Calculated properties

When Au3Mg5Ba in Cmcm is calculated with r2SCAN, the real relative permittivity (n² − k²) at 633 nm is -14 and the imaginary part of the relative permittivity at 633 nm is 12.
We ran r2SCAN on Sn6NiEr2 in Cmmm and found that its real relative permittivity (n² − k²) at 633 nm is -4.7 and its imaginary part of the relative permittivity at 633 nm is 24.
When In2Mg2LaCa2 in R-3m is calculated with r2SCAN, the real relative permittivity (n² − k²) at 633 nm is 0.42 and the imaginary part of the relative permittivity at 633 nm is 18.
We ran r²SCAN+rVV10 on Y6SnP2Te3 in C2/m and found that its real relative permittivity (n² − k²) at 633 nm is 5.4 and its imaginary part of the relative permittivity at 633 nm is 8.2.
We ran r2SCAN on Sc4GeN3 in P63/mmc and found that its real relative permittivity (n² − k²) at 633 nm is -2.3 and its imaginary part of the relative permittivity at 633 nm is 7.5.
When Zn2MgBa2 in C2/c is calculated with r2SCAN, the real relative permittivity (n² − k²) at 633 nm is -9.6 and the imaginary part of the relative permittivity at 633 nm is 9.6.
When CoZrHf3 in Cmmm is calculated with r2SCAN, the real relative permittivity (n² − k²) at 633 nm is 0.32 and the imaginary part of the relative permittivity at 633 nm is 23.
When Sn4PtBa in Cmcm is calculated with r2SCAN, the real relative permittivity (n² − k²) at 633 nm is -11 and the imaginary part of the relative permittivity at 633 nm is 22.
When SrCaInN in Cmcm is calculated with r2SCAN, the real relative permittivity (n² − k²) at 633 nm is 10 and the imaginary part of the relative permittivity at 633 nm is 8.7.
We ran r2SCAN on InRh2Mg8 in C2/m and found that its real relative permittivity (n² − k²) at 633 nm is -16 and its imaginary part of the relative permittivity at 633 nm is 19.
We ran r2SCAN on Al2NbZr3C2 in P3m1 and found that its real relative permittivity (n² − k²) at 633 nm is 4.2 and its imaginary part of the relative permittivity at 633 nm is 16.
When Pu2CeO4 in Fd-3m is calculated with r²SCAN+U, the real relative permittivity (n² − k²) at 633 nm is 3.8 and the imaginary part of the relative permittivity at 633 nm is 4.0.
When Ga2ZnAu3 in Pmmn is calculated with r2SCAN, the real relative permittivity (n² − k²) at 633 nm is -12 and the imaginary part of the relative permittivity at 633 nm is 31.
When MgLa3C4 in C2/m is calculated with r2SCAN, the real relative permittivity (n² − k²) at 633 nm is 1.4 and the imaginary part of the relative permittivity at 633 nm is 12.
When RhTi3P2 in P-4m2 is calculated with r2SCAN, the real relative permittivity (n² − k²) at 633 nm is 0.40 and the imaginary part of the relative permittivity at 633 nm is 24.
When Sn2Au2Pd3 in C2/m is calculated with r2SCAN, the real relative permittivity (n² − k²) at 633 nm is -7.1 and the imaginary part of the relative permittivity at 633 nm is 15.
We ran r2SCAN on Ga3NiLa3Ge2 in P-62m and found that its real relative permittivity (n² − k²) at 633 nm is 5.5 and its imaginary part of the relative permittivity at 633 nm is 29.
When AgTlI3 in P21/m is calculated with r²SCAN+rVV10, the real relative permittivity (n² − k²) at 633 nm is 2.0 and the imaginary part of the relative permittivity at 633 nm is 1.2.
We ran r2SCAN on Ga5PdCa2 in Cmcm and found that its real relative permittivity (n² − k²) at 633 nm is -4.4 and its imaginary part of the relative permittivity at 633 nm is 25.
We ran r2SCAN on IrRh2Zr in P4/mmm and found that its real relative permittivity (n² − k²) at 633 nm is -5.6 and its imaginary part of the relative permittivity at 633 nm is 25.
When In3Pd2RhMg3 in P-62m is calculated with r2SCAN, the real relative permittivity (n² − k²) at 633 nm is -9.1 and the imaginary part of the relative permittivity at 633 nm is 13.
We ran r2SCAN on Sn3Hg3Th2 in Pmmm and found that its real relative permittivity (n² − k²) at 633 nm is -11 and its imaginary part of the relative permittivity at 633 nm is 18.
When Ag3SrGe2 in C2/m is calculated with r2SCAN, the real relative permittivity (n² − k²) at 633 nm is -1.7 and the imaginary part of the relative permittivity at 633 nm is 11.